First-principles data

Calculations on CuPtSb (F-43m) with rSCAN yield a unit cell volume of 226.7 Å³, a number of formula units Z of 4 and a volume per atom of 18.89 Å³.
With HISS, we obtain for FrRuF6 (R-3) a volume of the conventional unit cell (hexagonal axes) of 481.8 Å³ and a number of formula units Z of 3.
With r2SCAN+U+rVV10, we obtain for AgMnF5 (P-1) a conventional cell volume (14 atoms) of 184.8 Å³.
With EAM (force field), we obtain for ZrTi3Pd2 (Amm2) a cell volume V of 215.5 Å³ and a number of formula units Z of 2.
With PBEsol, we obtain for CdHgZn6S8 (P3m1) a volume of the unit cell of 329.6 Å³ and a number of atoms in the cell of 16.
Calculations on Ca4MgPb3Ge4 (P-43m) with SevenNet-l3i5 (machine-learned potential) yield a cell volume (Z = 1) of 342.1 Å³ and a volume per atom of 28.51 Å³.
With WC, we obtain for cubic scandium mononitride a volume of the unit cell of 89.67 Å³ and a number of formula units Z of 4.
Calculations on YPd2Zn3 (P6/mmm) with PET-OMAD-S (machine-learned potential) yield a conventional cell volume (Z = 1) of 99.08 Å³ and a volume per atom of 16.51 Å³.
With MACE-MPA-0 (machine-learned potential), we obtain for ordered Sn0.5Ge0.5O2 (F-43m) a conventional cell volume (24 atoms) of 613.1 Å³.
Calculations on CrSb2 (Pnnm) with PBEsol yield a cell volume of 131.3 Å³ and a number of formula units Z of 2.
Calculations on Cd5ZnSSe5 (R3) with HSE12s yield a cell volume (hexagonal axes) of 982.8 Å³, a number of atoms in the cell of 36 and a volume per atom of 27.30 Å³.
With r²SCAN, we obtain for ordered InP0.6As0.4 (R-3m) a volume of the conventional unit cell (hexagonal axes, 30 atoms) of 648.7 Å³.
Calculations on Cd2Sn2S3Se (Cm) with PBEsol yield a unit cell volume of 358.5 Å³, a number of formula units Z of 2 and a volume per atom of 22.40 Å³.
Calculations on ZrIrPdAl (F-43m) with r2SCAN+D3(BJ)-ATM yield a unit-cell volume (Z = 4) of 257.1 Å³.
With PBEsol, we obtain for rocksalt lanthanum arsenide a unit cell volume of 228.6 Å³, a number of atoms in the cell of 8 and a volume per atom of 28.57 Å³.
Calculations on Ba3ScP3 (P2_1/c) with r2SCAN+rVV10 yield a conventional cell volume (28 atoms) of 915.9 Å³.